DFT results

Task: estimate the r2SCAN result for Bi₂Si₂O₇ (No. 12).
Answer: dω/dP of the highest-frequency phonon 0.9 cm-1/GPa, Grüneisen parameter of the highest-frequency mode 0.09, smallest Gruneisen parameter of phonon modes at 50 cm-1 and above -3.2 and K0 96 GPa

Q: What does r²SCAN+U give for CaTiF5 (C2/c) (at 300 K)?
A: The median phonon mean free path for heat conduction is 1.8 nm, the median vg of heat-carrying phonons is 3.0 km s⁻¹ and the τ_median of heat-conducting phonons is 0.69 ps.

Task: estimate the r2SCAN result for HfZrZn2Al (Amm2) (remark: metallic, and in good metals electrons carry most of the heat).
Answer: K/G 1.61, longitudinal sound velocity vL 5.15 km s⁻¹, transverse wave speed cT 3.00 km s⁻¹, mean sound speed 3.33 km s⁻¹, Debye temperature TD 381 K and κ_min 0.92 W/(m K)

Task: estimate the r²SCAN+rVV10 result for SrPd₄Bi₁₂ intermetallic (No. 204) (remark: metallic, and in good metals electrons carry most of the heat).
Answer: K/G 3.82, longitudinal sound velocity vL 3.02 km s⁻¹, transverse wave speed cT 1.33 km s⁻¹, mean sound speed 1.50 km s⁻¹, Debye temperature TD 146 K and κ_min 0.34 W/(m K)

Task: estimate the r2SCAN result for GaTa(PO₄)₂(SO₄) (No. 9).
Answer: E_hull 10 meV per atom, E_coh 5.48 eV per atom, density ρ 3.88 g/cm^3 and ΔEf with SOC -2.268 eV per atom

Task: estimate the r2SCAN result for CrPd₃Au intermetallic (No. 15).
Answer: absolute local spin moment on Cr including SOC 3.46 Bohr magnetons

Q: What does r2SCAN give for TiNbSbO₆ (No. 2)?
A: The EFG tensor eigenvalue Vzz for Ti is -1.98 ×10²¹ V/m², the EFG asymmetry (Ti) is 0.45, the absolute value of eQV_zz/h at the titanium nucleus is 11.8 MHz, the highest pure quadrupole resonance frequency of titanium is 2.48 MHz, the EFG tensor eigenvalue Vzz for Nb is -5.00 ×10²¹ V/m² and the EFG asymmetry (Nb) is 0.68.

Q: What does HSE06+D3(BJ) give for Ga₂IBr₃ (No. 8)?
A: The theoretical energy band gap is 3.2 eV.

Task: estimate the r²SCAN, from the optical spectrum result for Ti₅Al₂C₃ MAX phase.
Answer: plasma frequency ωp of the free electrons 3.47 eV

Q: What does r²SCAN+rVV10 give for K₃AgNp₂S₆ (potassium silver neptunium sulfide) (No. 12)?
A: The E_hull is 29 meV per atom, the E_coh is 4.42 eV per atom and the density ρ is 4.84 g/cm^3.

Q: What does r2SCAN give for Bi₄Ru₂O₁₁ (bismuth ruthenium oxide) (No. 2)?
A: The electron DOS mass mde is 1.4 m0, the Nc at 300 K is 4.2e+19 cm⁻³, the separation between the lowest conduction band and the next one of the same spin is 0.18 eV, the hole mass is 3.3 m0, the hole density-of-states effective mass is 4.6 m0 and the effective density of states in the valence band at 300 K is 2.5e+20 cm⁻³.

Task: estimate the PBEsol result for CaRuNiO₆ (calcium ruthenium nickel oxide) (No. 149).
Answer: lowest zone-center optical phonon frequency (negative if imaginary) 148.9 1/cm

Q: What does r²SCAN+rVV10 give for Ba3NbP3O (Pnma)?
A: The absolute value of eQV_zz/h at the oxygen nucleus is 0.314 MHz and the highest pure quadrupole resonance frequency of oxygen is 0.089 MHz.

Task: estimate the PET-OMAD-S (machine-learned potential) result for CaTlInBrCl₃ (No. 8).
Answer: polycrystalline shear wave velocity 1.257 km s⁻¹ and Debye temperature (elastic) 132.8 K

Task: estimate the r2SCAN result for Ca₂YNbO₆ (calcium yttrium niobium oxide) (No. 12).
Answer: Y 4d orbital occupancy per atom 1.2, normalized first moment of the occupied Y 4d projected density of states about the VBM -2.29 eV, Nb 4d orbital occupancy per atom 2.5, normalized first moment of the occupied Nb 4d projected density of states about the VBM -3.27 eV, O 2p orbital occupancy per atom 5.1 and normalized first moment of the occupied O 2p projected density of states about the VBM -1.63 eV

Q: What does r²SCAN+U give for AlCrF₅ (aluminum chromium fluoride) (No. 71)?
A: The a-axis electron effective mass is 1.8 m0, the me*[010] is 2.3 m0 and the effective mass of electrons along the crystallographic c axis is 3.0 m0.

Q: What does SevenNet-0 (machine-learned potential) give for CaIn5O8 (F-43m) (at 5 GPa)?
A: The cell volume per atom is 14 Å^3/atom.

Task: estimate the r²SCAN+U result for Cs₃Ag₂PuBr₉ (cesium silver plutonium bromide) (No. 164).
Answer: N_4d(EF) of Ag in states/(eV·Ag atom) 0.56, N_6d(EF) of Pu in states/(eV·Pu atom) 0.039, N_5f(EF) of Pu in states/(eV·Pu atom) 1.73 and N_4p(EF) of Br in states/(eV·Br atom) 0.26

Q: What does r2SCAN give for Y₄HfIn₅ intermetallic (No. 123)?
A: The d ln M/d ln V is 1.22 and the bulk modulus B is 66.5 GPa.

Task: estimate the r²SCAN+rVV10 result for BaCu₂GeSe₄ (No. 152).
Answer: EFG tensor eigenvalue Vzz for Ba 6.24 ×10²¹ V/m², EFG asymmetry (Ba) 0.19, absolute value of eQV_zz/h at the barium nucleus 35.6 MHz, highest pure quadrupole resonance frequency of barium 17.9 MHz, EFG tensor eigenvalue Vzz for Cu -1.63 ×10²¹ V/m² and EFG asymmetry (Cu) 0.71

Task: estimate the r²SCAN+rVV10 result for CrSiSe3 (R-3) (at 600 K).
Answer: median phonon mean free path for heat conduction 59 nm, median vg of heat-carrying phonons 2.8 km s⁻¹ and τ_median of heat-conducting phonons 19 ps

Task: estimate the PET-MAD-S 1.6 (machine-learned potential) result for RbNaCd₂P₂ (rubidium sodium cadmium phosphide) (No. 99).
Answer: G_Hill 14.75 GPa, Hill Young's modulus EH 37.18 GPa, elastic tensor component C11 68.50 GPa, elastic tensor component C12 11.25 GPa, elastic tensor component C13 15.58 GPa and elastic tensor component C33 28.31 GPa

Task: estimate the r²SCAN shifted to the HSE06 gap result for RbNa₂InF₆ (rubidium sodium indium fluoride) (No. 146).
Answer: direct absorption edge (α = 1 μm⁻¹) 7.48 eV, theoretical onset energy in excess of the band gap Eg 0.18 eV, direct absorption edge (α = 10 μm⁻¹) 8.05 eV, optical absorption coefficient for vertical transitions at a wavelength of 589 nm 0.00 per μm and ideal PCE at 0.5 μm absorber thickness (direct transitions only) 0.0 %

Task: estimate the rVV10 result for Ga₂TeSe (No. 187) (uniaxial strain ε = -2.4% along [112̄0]) (remark: without LO-TO splitting).
Answer: ω_max(Γ) 277 1/cm

Task: estimate the PET-OMat-S (machine-learned potential) result for YZr₄Mn₅ intermetallic (No. 123).
Answer: compression modulus 119 GPa

Q: What does r2SCAN give for Th2Mn12P7 (P-6)?
A: The cell volume per atom is 15 Å^3/atom.

Q: What does r²SCAN+rVV10 with HSE06 band edges give for the As(0001)–1L PbI₂ interface (remark: this method failed a lab check: a barrier's change between two contacts, against spectra)?
A: The Schottky barrier to the valence band is 2.40 eV.

Task: estimate the PBEsol result for TaAs (tantalum arsenide) (No. 109) (uniaxially strained by +1.5% along [001], zero transverse strain).
Answer: strain energy Es 2.925 meV per atom and uniaxial normal stress (compression negative) 3.516 GPa

Task: estimate the r2SCAN result for ZnMoN₂ (zinc molybdenum nitride) (No. 194).
Answer: ⟨q_Bader⟩(Zn) 1.26 e, ⟨q_Bader⟩(Mo) 1.71 e and ⟨q_Bader⟩(N) -1.48 e

Task: estimate the HSE06 result for Hf vacancy in Hf3ZrO8 (P1) (site 1a at 0 0.5 0.44).
Answer: trap level Et − Ev (2-/4-) 1.89 eV and trap depth Ec − Et (2-/4-) 3.89 eV

Task: estimate the PET-OMat-S (machine-learned potential) result for SrNiCu₂ intermetallic (No. 160).
Answer: lowest zone-center optical phonon frequency (negative if imaginary) 66.74 1/cm

Q: What does r2SCAN give for La₂Ni₄Ge₃Sb (No. 99)?
A: The formation energy per atom is -0.7 eV per atom.